DFT results

CmAs (Fm-3m) by r2SCAN+rVV10 => unscreened plasma frequency 2.09 eV, root mean square (RMS) electron velocity on the Fermi surface 7.13 ×10⁵ m/s, bulk resistivity × electron mean free path 84.7 ×10⁻¹⁶ Ω m², transport spin polarisation 95 %
Sc7Sn3N2 (I4/mmm) by r²SCAN => mean imaginary dielectric constant ε₂ due to interband transitions at wavelengths of 800 to 2500 nm 22
Sc2InN3 (Pmmm), neutral V(In), pure-element reservoirs, 24-atom supercell by PET-OMat-S+D3(BJ) (machine-learned potential) => defect formation enthalpy ΔHf 4.72 eV
Y6Sb2TeSe3 (C2/m) by r2SCAN+rVV10 => 400–700 nm absorption cross section per volume of a sphere in water in the small-particle limit 17 μm²/μm³, 700–1350 nm absorption cross section per volume of a sphere in water in the small-particle limit 18 μm²/μm³
Ho2Se3 (Fddd), for T = 300 K by r2SCAN+rVV10 => percentage ratio of third-order to harmonic forces under classical thermal sampling 18, four-phonon share of heat-carrying phonon scattering in per cent 4, percentage contribution of tunneling to thermal conductivity 6
AgCuGaF6 (C2/c), for T = 300 K by r²SCAN => median speed of the phonons responsible for heat conduction along the hardest heat-flow direction 1.0 km/s, τ_median of heat carriers along the axis of smallest κ 3.2 ps
NaMgAs (P4/nmm), electron transport by HSE06 with spin–orbit coupling => thermopower at 300 K for a doping level of 1e+18 cm⁻³ -256 μV K⁻¹, thermopower at 300 K for a doping level of 1e+19 cm⁻³ -96 μV K⁻¹, thermopower at 300 K for a doping level of 1e+20 cm⁻³ -29 μV K⁻¹
Y2CoZn (P4/mmm) by r²SCAN => real part of the dielectric constant at a wavelength of 633 nm 1.6, ε2 at 633 nm 14
Ac3Os (R-3c) by r²SCAN => net magnetization 0.00 Bohr magnetons per atom
brannerite-type CdV2O6 (C2/m), vanadium on the Cd site, Δμ at the growth limit of lowest defect ΔHf by r2SCAN with HSE06 band edges (remark: further charges may be stable) => defect formation energy E^f for a mid-gap Fermi level -0.21 eV
Th3N4 (R-3m), electron transport by r2SCAN with spin–orbit coupling => peak thermoelectric power factor per relaxation time at 300 K 22 ×10¹⁰ W/(m K² s), peak thermoelectric power factor per relaxation time at 600 K 48 ×10¹⁰ W/(m K² s), peak thermoelectric power factor per relaxation time at 900 K 65 ×10¹⁰ W/(m K² s)
SrMg2 (Fd-3m) by r²SCAN => density of states at the Fermi energy 0.79 per eV per atom
CoTiTeO6 (P-31c) by r2SCAN+U => VB1–VB2 splitting in the spin channel of the VBM 0.01 eV
PtS2 on MoTeSe by HSE06 with r2SCAN's spin-orbit shift => calculated bandgap of the bottom layer 1.592 eV, calculated bandgap of the top layer 2.621 eV
TiBi (P6_3/mmc) by r²SCAN (remark: The state that began with all its spins parallel has lost its moments, and lies 12 meV per spin above this order in r2SCAN, which is far less than parallel spins do in the model. So its spins don't follow the model, and none of these values can be relied on) => T_MFA 142 K, Weiss temperature θW -120 K, width of the magnon spectrum 179 meV
C11H10AuCl4N (P-1) by r2SCAN+rVV10 => nearest-neighbour N–H distance 1.02 Å, nearest-neighbour H–C distance 1.08 Å, C–C nearest-neighbor distance 1.38 Å, nearest-neighbour Au–Cl distance 2.30 Å
Ba2WPN5 (P4/nmm) by r²SCAN => calculated bandgap 0.00 eV
powellite (CaMoO4), Er(Ca), substitution level 1/4 by v2-sregTM => total spin moment per cell 2 μ_B, highest spin moment of any atom 2.716 μ_B
LaTaO4 (I4_1/a), (001) in-plane biaxial strain of +3.6% by r²SCAN => calculated bandgap 5.00 eV
Sr2InRuO6 (P2_1/c) by r²SCAN => √⟨u²⟩ per Cartesian component for Sr at 298 K 0.085 Å, √⟨u²⟩ per Cartesian component for In at 298 K 0.061 Å, √⟨u²⟩ per Cartesian component for Ru at 298 K 0.054 Å, √⟨u²⟩ per Cartesian component for O at 298 K 0.091 Å
CeOs2 (Fd-3m) by r²SCAN => shear elastic modulus 24.1 GPa, Young modulus 69.8 GPa, Poisson's ratio σ 0.45, mass per unit volume 15.8 g/cm3, bulk modulus 220 GPa, elastic anisotropy index Aᵁ 0.05
Co4IrGa5 (P4/mmm) by r²SCAN => shear elastic modulus 95.1 GPa, Young modulus 246 GPa, Poisson's ratio σ 0.29, mass per unit volume 10.6 g/cm3, bulk modulus 196 GPa, elastic anisotropy index Aᵁ 0.27
LiCrAs2O7 (C2) by r2SCAN+U => atomic volume 11.4 Å^3/atom
amorphous Ge29Si18Se53 by r2SCAN+rVV10 (remark: a learned potential made the glass; this method failed its lab check; its conductivities tend to be low) => Allen-Feldman thermal conductivity at 600 K 0.174 W/(m·K)